With r²SCAN, we obtain for MnFeSn<sub>4</sub> [P4/m] a density ρ of 8.00 g cm⁻³, an energy relative to competing phases of 92 meV atom⁻¹, an energy of cohesion of 3.41 eV/atom and a density of states at the Fermi energy of 0.44 per eV per atom.
Calculations on a neutral indium-site vacancy in LaAuIn [P-62m] (In-rich) with r²SCAN yield an E<sub>f</sub> of 1.81 eV.
With r²SCAN, we obtain for Y<sub>6</sub>Ga<sub>2</sub>O [P2<sub>1</sub>/c] a C<sub>11</sub> of 112 GPa, a C<sub>12</sub> of 43.5 GPa, a C<sub>13</sub> of 40.0 GPa, a C<sub>22</sub> of 89.5 GPa, a C<sub>23</sub> of 48.1 GPa and a C<sub>33</sub> of 110 GPa.
Calculations on Sr<sub>2</sub>NiAgAs<sub>2</sub> [P-6m2] with r²SCAN yield an avg. Bader vol. (Sr) of 19.2 Å^3, an avg. Bader vol. (Ni) of 19.7 Å^3, an avg. Bader vol. (Ag) of 23.3 Å^3 and an avg. Bader vol. (As) of 29.5 Å^3.
With r²SCAN, we obtain for V<sub>4</sub>IrGaC<sub>2</sub> [P-6m2] a bulk modulus B of 237 GPa.
With r2SCAN+DMFT at 600 K with J = 1.4 eV and a fixed double counting, we obtain for D019 Fe<sub>3</sub>Ge [P6<sub>3</sub>/mmc] (j: 1.4, double counting: fixed, bands: r2scan, kelvin: 600) a relative change in resistivity for a tenfold reduction in the assumed scattering rate of 1 %, a S²σ (paramagnetic, DMFT, T = 600 K) of 0.2 μW/(cm K²) and an electronic contribution to the thermal conductivity of the paramagnetic phase at 600 K (DMFT) of 8.2 W/(m K).
Calculations on Pm-3m NbRh3(100) on F-43m TiCoSb(100) with r2SCAN+rVV10 (remark: this method failed a lab check: work of separation) yield an interface separation energy of 3.97 J m-2.
Calculations on Li4Pt3Si [R32] with r²SCAN yield a DOS at the Fermi level of 0.27 per eV per atom.
Calculations on LaY<sub>2</sub>RhAl<sub>3</sub>Si<sub>2</sub> [Amm2] with r²SCAN yield a shear elastic modulus of 65 GPa and a modulus of elasticity in tension of 159 GPa.
With PET-OMAD-S (machine-learned potential), we obtain for In<sub>2</sub>Ga<sub>2</sub>PAs<sub>3</sub> [P3m1] (uniaxial [0001] strain of +3.6%) an E<sub>strained</sub> − E<sub>unstrained</sub> of 11.11 meV atom⁻¹ and a uniaxial normal stress (compression negative) of 3.916 GPa.
Calculations on YAgMgTe3 [P21/m] with r2SCAN+rVV10 yield a magnitude of the Mg quadrupole coupling constant of 2.11 MHz and a maximum magnesium nuclear quadrupole resonance (NQR) frequency of 0.624 MHz.
Calculations on amorphous molybdenum-copper-zirconium (58 at.% Mo, 23 at.% Cu and 19 at.% Zr) with r²SCAN (remark: a learned potential made the glass; not converged) yield a thermopower at room temperature of 2.9 uV/K.
With r²SCAN, we obtain for monoclinic WO<sub>3</sub> [P2<sub>1</sub>/c] a hole effective mass along the b axis of 1.6 m_e, an effective hole mass parallel to a of 2.8 m_e and a hole effective mass perpendicular to the ab plane of 29 m_e.
Calculations on YNi<sub>4</sub>Au<sub>3</sub>O<sub>12</sub> [Im-3] with r2SCAN+U yield a density ρ of 9.01 g cm⁻³.
With r2SCAN + SOC, we obtain for Ag<sub>2</sub>ScInO<sub>4</sub> [P-3m1] (remark: The undoped crystal's own electrons and holes change the coefficient by 10 μV/K or more up to 10¹⁸ per cm³ at 900 K, and the second set's often at heavier doping and lower temperature too. Those values hang on the gap, and on giving electrons and holes the same relaxation time. r2SCAN usually makes a gap too narrow. HSE06 gives these bands a gap of 2.16 eV) an intrinsic σ/τ along the a axis at 900 K of 0.0069 ×10¹⁸ per Ω m s and an intrinsic c-axis conductivity per unit relaxation time (σ<sub>c</sub>/τ) at T = 900 K of 0.0055 ×10¹⁸ per Ω m s.
Calculations on C<sub>10</sub>H<sub>6</sub>N<sub>2</sub>O<sub>4</sub>S<sub>2</sub> [P2<sub>1</sub>/c] with r2SCAN+rVV10 yield a C 2p orbital occupancy per atom of 2.3, an occupied C 2p band center relative to the valence band maximum of -6.21 eV, a H 1s orbital occupancy per atom of 0.6, an occupied H 1s band center relative to the valence band maximum of -5.71 eV, an O 2p orbital occupancy per atom of 4.6 and an occupied O 2p band center relative to the valence band maximum of -4.30 eV.